Calculated properties

ZrNiZnAl in P-3m1; PET-OMat-S (machine-learned potential); C44 64.71 GPa; Poisson's ratio νH in the Hill approximation 0.284; aggregate compressional wave velocity VP 5.558 km/s; transverse elastic wave velocity in the polycrystal 3.053 km/s; ΘD (elastic) 403.2 K
CrH2P3O10 in P21/c, #14; r2SCAN+U; bulk modulus divided by modulus of rigidity 1.21; compressional wave velocity 5.32 km/s; S-wave velocity VS 3.34 km/s; average elastic wave velocity vm 3.67 km/s; Debye temperature 485 K; minimum lattice contribution to the thermal conductivity 1.3 W m⁻¹ K⁻¹
Ca2PtSnO6 in P21/c, #14, interstitial oxygen, in the growth that favours it most; r2SCAN with HSE06 band edges (remark: further charges may be stable); formation energy at the VBM for charge state 0 2.96 eV; formation energy at the VBM for charge state -1 5.68 eV; formation energy at the VBM for charge state -2 8.58 eV
Mg2Mn3VS8 in C2/m, #12; r2SCAN; elastic modulus c46 11.6 GPa
Ti3Pt2Au in P4/mmm; PET-OMat-S (machine-learned potential); lowest zone-center optical phonon frequency (negative if imaginary) 62.34 cm⁻¹
MgInGaS4 in I-4, #82; r2SCAN; number of electrons in occupied 3p states per S atom 4.8; occupied S 3p band center relative to the valence band maximum -1.81 eV
VPt6Ga in P4/mmm, #123; r2SCAN+SOC; orbital contribution to the V magnetic moment with spins oriented along the c axis 0.058 Bohr magnetons; orbital moment per V atom (M ∥ a) 0.048 Bohr magnetons
huntite-type gadolinium gallium borate; r2SCAN; μ0M 0.42 T
HfCuSn in P4/nmm, #129; PBEsol; formation energy from the elements -0.26 eV/atom
Mg3Hg5S7Se in P3m1; r2SCAN; volume per atom 25.2 A^3/atom
ScInN2 (010) in Pmc21, #26, 12.2 Å film; PBEsol; surface energy σ 1.37 J/m²
MoOBr3Cl in P1, #1; LDA (remark: doubtful: it includes the strain energy of another functional's geometry); ΔE_mix vs. I4 MoOBr4 and I4 MoOCl4 2.552 meV atom⁻¹
Ta14NbMo in Cmmm, #65; r2SCAN; ε1 at 633 nm -3.0; ε2 at 633 nm 9.3
rhombohedral Bi in R-3m; r2SCAN0; C33 21.4 GPa; C44 14.8 GPa; C66 28.0 GPa [experimental value: C33 = 38.2 GPa (single crystal, 295 K), C44 = 11.3 GPa (single crystal, 293 K, ultrasonic), C66 = 19.4 GPa (single crystal, 301 K)]
hexagonal lanthanum phosphate; r2SCAN (remark: signs depend on the cell's orientation); piezoelectric stress constant (e14) -0.01 C/m²
Sr2Mg2Zn15 in R-3m, #166; r2SCAN; modulus of rigidity 41.1 GPa; Young's modulus of elasticity 102 GPa; Poisson's ratio ν 0.24; density ρ 6.14 g/cm³; bulk modulus 66.1 GPa; universal anisotropy index (5G_V/GR + KV/KR − 6) 0.10
non-crystalline Ge0.79Bi0.21O1.9; r2SCAN+rVV10 (remark: a learned potential made the glass); harmonic heat capacity at 500 K 0.476 J g⁻¹ K⁻¹; harmonic heat capacity at 600 K 0.495 J g⁻¹ K⁻¹
Ba8P5 in C2/m, #12; r2SCAN+rVV10; resistivity–mean free path product along the worst axis 500 ×10⁻¹⁶ Ω m²; current spin polarization 49 %
sodium octafluorotantalate (Na3TaF8) in C2/c, #15; r2SCAN; EFG tensor eigenvalue Vzz for Ta 19.4 ×10²¹ V/m²; electric field gradient asymmetry η at the tantalum nucleus 0.51; magnitude of CQ(Ta) 1486 MHz; position of the highest-frequency peak in the tantalum NQR spectrum 310 MHz
RbBi2(SeO3)F5 in P21/c, #14; r2SCAN; number of electrons in occupied 4p states per Rb atom 6.0; occupied Rb 4p band center relative to the valence band maximum -8.42 eV; number of electrons in occupied 6s states per Bi atom 1.8; occupied Bi 6s band center relative to the valence band maximum -7.92 eV; number of electrons in occupied 6p states per Bi atom 1.1; occupied Bi 6p band center relative to the valence band maximum -4.40 eV
Al-terminated V2AlC(0001) (211 MAX structure)–CuAu(101) interface; r2SCAN+rVV10; work of interfacial separation per unit area 3.26 J/m²; work of adhesion (capped at twice the metal surface energy) 2.81 J/m²; contact angle 0 deg; vertical distance across the interface 2.04 Å
interface between HfSn and 4H-SiC(000-1); r2SCAN; interfacial energy 1.36 J/m²
InWN3 in Pbca, #61; r2SCAN; computed electronic band gap 1.96 eV
L12 Pt3Sn (110) in Pm-3m, #221, terminated by PtSn over 2 Pt and, on the other side, terminated by 2 Pt over PtSn; r2SCAN; surface energy averaged over both terminations 1.67 J/m²; mean tensile surface stress τ (in-plane average) 0.8 N/m
SnO in I4/m, 119Sn Mössbauer spectrum; r2SCAN+rVV10; Sn isomer shift δ (vs. CaSnO3 or SnO2) 2.75 mm/s; ΔEQ(Sn) 1.63 mm/s; EFG tensor eigenvalue Vzz for Sn -19.4 ×10²¹ V/m²; electric field gradient asymmetry η at the tin nucleus 0.29
UPt in Cmcm, #63; r2SCAN; U-6d N(EF) per eV per U atom 0.53; U-5f N(EF) per eV per U atom 1.43; Pt-5d N(EF) per eV per Pt atom 0.18
CuNiSn in P4/nmm; SCAN (remark: doubtful: it includes the strain energy of another functional's geometry); formation energy from the elements -0.06 eV/atom
Sc4Co3Pt in Pmmm, #47; r2SCAN; R(450 nm) 49 %; R(550 nm) 44 %; R(633 nm) 48 %; R(650 nm) 48 %
ZrGe2(010) covered by TaS2(0001); r2SCAN+rVV10; interface separation energy 2.10 J/m²; minimum interfacial distance 2.53 Å; work function of TaS2 minus that of ZrGe2 2.42 eV
MgNi2Si2 in I4/mmm, (104) surface, no spin; r2SCAN; surface energy σ 1.35 J/m²
Zn2SnSiAs4 in I-4; r2SCAN; average Bader charge of Zn 0.59 e; average Bader charge of Sn 0.83 e; average Bader charge of Si 1.27 e; average Bader charge of As -0.82 e
Cd3SeS2 in Fdd2, #43; r2SCAN+rVV10; gravimetric heat capacity at constant volume (298 K) 0.293 J g⁻¹ K⁻¹